La7Zn3 (C2/m) | DFT-r2SCAN | states at the Fermi level per eV per atom of its element (La 5d): 1.04 | states at the Fermi level per eV per atom of its element (La 4f): 0.12 | states at the Fermi level per eV per atom of its element (Zn 3d): 0.017
Li2NiNpO6 (P1) | r²SCAN+U | electrons per atom (filled shells, Ni 3d): 8.0 | band centre from the valence band top (filled shells, Ni 3d): -3.50 eV | electrons per atom (filled shells, Np 6d): 1.8 | band centre from the valence band top (filled shells, Np 6d): -3.90 eV | electrons per atom (filled shells, Np 5f): 3.5 | band centre from the valence band top (filled shells, Np 5f): -2.41 eV
ZrZn2In (P4/mmm) | DFT-r2SCAN | net moment: 0.00 μB/atom
U2Co3Al (P63/mmc) | DFT-r2SCAN | shear modulus: 58.0 GPa | Young's modulus: 154 GPa | Poisson ratio: 0.33 | density: 12.9 g/cm³ | hydrostatic bulk modulus: 143 GPa | universal anisotropy index: 1.2; vs expt.: density = 12.97 g/cm³ (MgZn2 type, X-ray density)
Ag2In (C2/m), on the lattice of Mg2In | PBEsol+D3(BJ) | density of states within about 0.2 eV of the Fermi level: 0.338 states/eV per atom
GePb4Sn3 (Cmm2), uniaxial [001] strain of +3.6% | DFT-r2SCAN | lowest optical phonon at the zone centre (negative if imaginary): 13.43 cm⁻¹
M-O4TaY (C2/c), (010) face, top layer 2 O, then Y, from the bulk band edges | DFT-r2SCAN | surface electron affinity: 3.18 eV
MgPt4Zn8 (I4/mmm) | DFT-r2SCAN | energy of formation: -0.44 eV/atom
La2ScAlO (P4/mmm) | DFT-r2SCAN (remark: metallic, and in good metals electrons carry most of the heat) | bulk over shear modulus: 2.00 | longitudinal sound speed: 4.79 km/s | transverse sound speed: 2.63 km/s | mean sound speed: 2.93 km/s | Debye temperature: 307 K | minimum lattice thermal conductivity: 0.69 W/(m K)
Fe3MnW2 (P6_3/mmc) | DFT-r2SCAN | site moments (Mn): -2.97 μB | site moments (Fe): 1.76 μB
Ni2TeY6 (Immm) | DFT-r2SCAN | electrons per atom (filled shells, Y 4d): 2.1 | band centre from the Fermi level (filled shells, Y 4d): -1.61 eV | electrons per atom (filled shells, Ni 3d): 8.8 | band centre from the Fermi level (filled shells, Ni 3d): -2.08 eV | electrons per atom (filled shells, Te 5s): 1.7 | band centre from the Fermi level (filled shells, Te 5s): -12.72 eV
BaC2S2O6F6 (C2/c) | r²SCAN+rVV10 | elastic constant (C11): 36.6 GPa | elastic constant (C12): 6.2 GPa | elastic constant (C13): 6.2 GPa | elastic constant (C22): 40.3 GPa | elastic constant (C23): 10.1 GPa | elastic constant (C33): 36.1 GPa
Al3Ga3S3Se2Te (P31m), (0001) in-plane biaxial strain of +1% | r²SCAN+D3(BJ) | lattice constant a: 6.513 Å | lattice constant c: 8.022 Å | density: 3.785 g/cm³ | mean distance to the nearest neighbour: 2.416 Å | shortest distance from Al to its first shell of neighbours: 2.358 Å | longest distance from Al to its first shell of neighbours: 2.469 Å
amorphous ZrO2, B on Zr's site | DFT-HSE06 (remark: this method failed its lab check; a learned potential made the glass; the carrier often lies away from the defect) | standard deviation over sites of the transition level above valence band (0/-1): 0.10 eV
wurtz-stannite CdCu2S4Si, holes | r²SCAN with spin–orbit coupling | Seebeck coefficient at 600 K (doping 1e+18 per cm³): 684 μV/K | Seebeck coefficient at 600 K (doping 1e+19 per cm³): 486 μV/K | Seebeck coefficient at 600 K (doping 1e+20 per cm³): 297 μV/K | Seebeck coefficient at 600 K (doping 1e+21 per cm³): 147 μV/K
CuNiPd6 (P4/mmm) | DFT-r2SCAN | electrons per atom (filled shells, Ni 3d): 8.7 | band centre from the Fermi level (filled shells, Ni 3d): -2.06 eV | electrons per atom (filled shells, Pd 4d): 9.3 | band centre from the Fermi level (filled shells, Pd 4d): -2.77 eV | electrons per atom (filled shells, Cu 3d): 9.8 | band centre from the Fermi level (filled shells, Cu 3d): -2.05 eV
chalcopyrite CuGaS2, Co incorporated on the Cu sublattice (CoCu) | r²SCAN with HSE06 band edges | emission width at 300 K (electron capture at charge +1): 0.26 eV
Ba2I6RbTl (R3) | DFT-PBEsol | shear modulus (Hill average): 2.67 GPa | Young's modulus (Hill average): 7.49 GPa | elastic constant C11: 18.93 GPa | elastic constant C12: 13.97 GPa | elastic constant C13: 10.87 GPa
As2Cs2Sn (Ibam) | r²SCAN+rVV10 | mean Bader basin volume (Cs): 42.4 Å³ | mean Bader basin volume (Sn): 22.9 Å³ | mean Bader basin volume (As): 44.1 Å³
CaGe3Ta (P6_3/mmc) | DFT-r2SCAN | quadrupole coupling size (Ta): 1580 MHz | highest NQR line (Ta): 339 MHz | field gradient Vzz (Ge): 4.61 ×10²¹ V/m² | field gradient's asymmetry (Ge): 0.41 | quadrupole coupling size (Ge): 21.8 MHz | highest NQR line (Ge): 3.59 MHz
Ti4AlGe6Si (I-4m2) | DFT-r2SCAN | mean Bader charge (Ti): 1.26 e | mean Bader charge (Al): 1.08 e | mean Bader charge (Ge): -0.94 e | mean Bader charge (Si): -0.45 e
S3Tl2Zr (P2_1/m) | DFT-HSE06 | computed least direct gap: 1.42 eV | computed band gap with spin-orbit coupling: 1.40 eV | computed least direct gap with spin-orbit coupling: 1.41 eV
H2I4NaRb (I222) | DFT-PBEsol | mean electron mass: 0.31 m_e
Bi3In2 (P1) | r²SCAN+rVV10 | electrons per atom (filled shells, In 5s): 1.4 | band centre from the Fermi level (filled shells, In 5s): -4.77 eV | electrons per atom (filled shells, In 5p): 1.7 | electrons per atom (filled shells, Bi 6s): 1.8 | band centre from the Fermi level (filled shells, Bi 6s): -10.75 eV | electrons per atom (filled shells, Bi 6p): 3.1